{"compound": "CoNi₃Ga₄Ge₄", "space_group": "#121", "system": "ε_[110] = -1.2%, uniaxial", "method": "GGA-PBEsol", "remark": "without LO-TO splitting", "highest optical phonon frequency at Γ [cm-1]": 269}
{"compound": "YRhTe", "space_group": "#216", "method": "r²SCAN", "remark": "without LO-TO splitting", "highest optical phonon frequency at Γ [cm-1]": 184}
{"compound": "LaCu₂Al₃", "space_group": "#191", "method": "MACE-MPA-0 (machine-learned potential)", "remark": "without LO-TO splitting", "highest optical phonon frequency at Γ [cm-1]": 340}
{"compound": "ordered Cd₀.₂₅Zn₀.₇₅Se₀.₂₅Te₀.₇₅", "space_group": "#25", "system": "in the MgZn₃SeTe₃ lattice", "method": "r²SCAN", "remark": "without LO-TO splitting", "highest optical phonon frequency at Γ [cm-1]": 204}